First-principles data

crystal  symmetry  functional  remark  result
hexagonal Os3Zr3Si2B  P-62m  r2SCAN meta-GGA  -  conventional cell volume 135.2 Å³; number of formula units Z 1
hexagonal NiCrAs  P-62m  DFT (PBE)  -  volume of the unit cell 121.2 Å³; number of formula units Z 3
cubic Ra2NaO6Br  Fm-3m  r2SCAN meta-GGA  -  unit cell volume 584.0 Å³; number of formula units Z 4
hexagonal Sn2FeNb6  P-62m  r2SCAN meta-GGA  -  unit cell volume 164.1 Å³; number of formula units Z 1
AuGa24B7N32  P1  r2SCAN meta-GGA  -  conventional cell volume 669.4 Å³; number of atoms in the cell 64; volume per atom 10.46 Å³
KSnBi  P63mc  PET-OMAD-S (machine-learned potential)  -  unit cell volume (Z = 2) 225.7 Å³
rhombohedral Al2CoTi  R3m  DFT (PBE)  -  unit cell volume (hexagonal axes) 179.1 Å³; number of atoms in the cell 12
hexagonal B2NSb  P-6m2  DFT-LDA  -  unit cell volume 58.02 Å³; number of atoms in the cell 4; volume per atom 14.50 Å³
tetragonal MoTa7  P4/mmm  optB88-vdW  -  volume of the conventional unit cell (8 atoms) 142.4 Å³
monoclinic zirconium(IV) oxide  -  MACE-MPA-0 (machine-learned potential)  -  cell volume (Z = 4) 147.7 Å³; volume per atom 12.31 Å³
MnNi2Al3  P4/mmm  DFT (PBEsol)  -  unit cell volume 72.07 Å³; number of atoms in the cell 6
spinel MgSc2Se4  Fd-3m  r2SCAN meta-GGA  -  volume of the conventional unit cell (Z = 8) 1396 Å³
rhombohedral CuCo3NiTa  R3m  MACE-MPA-0 (machine-learned potential)  -  conventional cell volume (hexagonal axes, 18 atoms) 219.6 Å³
monoclinic lithium molybdate(IV) (Li2MoO3)  C2/m  r2SCAN+U  -  unit cell volume 224.4 Å³; number of atoms in the cell 24; volume per atom 9.350 Å³
rhombohedral Al2Cu2Pt  R3m  DFT (PBEsol)  -  volume of the conventional unit cell (hexagonal axes) 204.8 Å³; number of atoms in the cell 15
Zn3PSb  Pmm2  DFT (PBEsol)  -  unit cell volume (5 atoms) 102.8 Å³
monoclinic Au3Pt  C2/m  DFT (PBEsol)  -  unit-cell volume 131.2 Å³; number of atoms in the cell 8
CaB2SnO6  R-3  r2SCAN meta-GGA  -  unit cell volume (hexagonal axes, Z = 3) 332.1 Å³; volume per atom 11.07 Å³
Zr2Zn2GaGe  P-6m2  HSE06 hybrid DFT  -  unit cell volume (Z = 1) 102.6 Å³; volume per atom 17.10 Å³
monoclinic plumbous hydroxide (Pb(OH)2)  Cc  r2SCAN+rVV10  -  unit cell volume 233.8 Å³; number of atoms in the cell 20; volume per atom 11.69 Å³
BiOF  R-3m  PET-OMat-S (machine-learned potential)  -  cell volume (hexagonal axes, 18 atoms) 285.6 Å³
zinc-blende copper monochloride  F-43m  GFN1-xTB (tight binding)  -  unit cell volume 167.1 Å³; number of formula units Z 4
monoclinic Ti3ZrSi3Ge  Pm  DFT (PBEsol)  -  volume of the unit cell 124.3 Å³; number of formula units Z 1
rhombohedral Hg2Mg3Li4  R3  r2SCAN meta-GGA  -  conventional cell volume (hexagonal axes) 512.2 Å³; number of atoms in the cell 27
orthorhombic Rh4SrBaGe2As2  Amm2  HSE06 hybrid DFT  -  unit cell volume 408.7 Å³; number of formula units Z 2
monoclinic PTeO3F3  Cc  r2SCAN meta-GGA  -  conventional cell volume (Z = 4) 499.2 Å³
CdMnS2  Pmm2  PBE0  not the ground state  unit cell volume 288.3 Å³; number of formula units Z 3; volume per atom 24.02 Å³
LiBiO3  R-3c  PBEsol+D3  -  cell volume V (hexagonal axes) 364.8 Å³; number of formula units Z 6
trigonal InBNAs  P3m1  DFT-LDA  -  unit cell volume 62.73 Å³; number of atoms in the cell 4
tetragonal NiPt2Ta  I4/mmm  EAM (force field)  doubtful: it relaxed to a cell whose proportions differ from the given one's by over 8%  volume of the conventional unit cell (Z = 2) 115.5 Å³
body-centered cubic molybdenum  -  PET-OMAD-S (machine-learned potential)  -  conventional cell volume 30.66 Å³; number of atoms in the cell 2
LiSnAs  P63mc  r2SCAN+rVV10  -  unit cell volume 153.8 Å³; number of atoms in the cell 6